{"formula": "AgCa₄Cu₃", "sg": "Pmm2, No. 25", "xc": "r2SCAN meta-GGA", "interband ε2 (3 eV)": 4.0, "interband ε2 (5 eV)": 2.6}
{"formula": "CIn₂N₂O₂", "sg": "P6₃/mmc, No. 194", "xc": "DFT (PBEsol)", "lowest optical phonon at the zone centre (negative if imaginary) [cm⁻¹]": 20.33, "mean electronic relative permittivity": 4.914, "long-wavelength refractive index (mean over directions)": 2.217, "birefringence (extraordinary less ordinary index)": 0.468}